Calculations on Hf5CuPb3 (P63/mcm) with r2SCAN yield a mean Bader charge (Hf) of 1.18 e, a mean Bader charge (Cu) of -1.37 e and a mean Bader charge (Pb) of -1.50 e.

With r2SCAN, we obtain for CaLaY₂ (P4mm) a quadrupole coupling size (La) of 12.2 MHz and a highest NQR line (La) of 2.62 MHz.

Calculations on TiMnAu₆ (C2/m) with r²SCAN+rVV10 yield a density of states within about 0.2 eV of the Fermi level of 0.446 states/eV per atom, a spin polarisation near the Fermi level of -0.50 % and a largest spin moment on one atom of 4.438 μB.

With r2SCAN, we obtain for MgCo₆As₄ (P6̄m2) a mean Bader charge (Mg) of 1.67 e, a mean Bader charge (Co) of 0.11 e and a mean Bader charge (As) of -0.58 e.

Calculations on Ba₂Ag₃Al₅ (Ibam) with r2SCAN yield a volume of 24 Å³/atom.

With r²SCAN+rVV10, we obtain for SnSbSe₃ (P2₁/m) a mean interband ε2 from 800 to 2500 nm of 8.6.

Calculations on the fcc Al(100)/cubic CoAl₂O₄(100) interface, lattice match 2 with r²SCAN+rVV10 yield a shortest distance across of 1.75 Å and an interface dipole of -0.812 eV.

Calculations on the (01-11) surface of SnH6S2Cl6 (P321) with r²SCAN+rVV10 (remark: perhaps lowered by a distortion) yield a surface energy of 0.1 J/m2.

With r²SCAN+DMFT at 600 K with a fixed double counting, we obtain for CoRhBi₂ (P3̄m1) (double counting: fixed, bands: r2scan, kelvin: 600) a magnetic ions' share of the states at the poorer edge of the gap by DMFT, taken as 0 if there is no gap or a wide band sets it of 0.00 %.

With r²SCAN+rVV10, we obtain for C18H24Cl2N4O2 (P-1) a nearest neighbours (H–O) of 0.98 Å, a nearest neighbours (H–N) of 1.03 Å, a nearest neighbours (C–H) of 1.08 Å, a nearest neighbours (C–N) of 1.33 Å and a nearest neighbours (H–Cl) of 2.13 Å.

With r²SCAN+U ΔSCF, scaled to measurement, we obtain for Sr3P4O13 (P-1) an estimated energy of Ce³⁺'s lowest 4f-5d absorption of 4.09 eV.

With r2SCAN, we obtain for CdMgZnSSe₂ (Cc) (uniaxially strained by +0.75% along [010]) a lowest optical phonon at the zone centre (negative if imaginary) of 48.40 cm⁻¹, a mean electronic relative permittivity of 5.302 and a long-wavelength refractive index (mean over directions) of 2.303.

With r2SCAN, we obtain for h-MgO (P63/mmc) (temperature: 300) a lattice thermal conductivity in its best direction at 300 K by the Boltzmann equation in r2SCAN of 128.02 W/(m K), a mean lattice thermal conductivity with one isotope of each element at 300 K by the Boltzmann equation in r2SCAN of 88.31 W/(m K), a share of the heat-carrying phonons' scattering that is by four-phonon collisions at 300 K by the Boltzmann equation in r2SCAN of 5.3 %, a free path beyond which half of the heat is carried at 300 K by the Boltzmann equation in r2SCAN of 84.3 nm, a lattice thermal conductivity along a at 300 K by the Boltzmann equation in r2SCAN of 58.48 W/(m K) and a lattice thermal conductivity along b at 300 K by the Boltzmann equation in r2SCAN of 58.48 W/(m K). In experiments on MgO (cubic, Fm-3m), the thermal conductivity is 37.7 W/(m K) (311 K).

Calculations on SbNiF6 (R-3) (at 6 GPa) with PBEsol yield a density of states within about 0.2 eV of the Fermi level of 0.316 states/eV per atom, a spin polarisation near the Fermi level of -68.47 % and a largest spin moment on one atom of 1.500 μB.

With r²SCAN+rVV10, we obtain for the cubic Fe(100)/orthorhombic Sr₃Sn₂O₇(100) interface (remark: this method failed a lab check: work of separation) a work of separation of 1.09 J/m².

With r²SCAN+rVV10, we obtain for C24H18CuN8O2 (P-1) a formation energy of 0.0 eV/atom.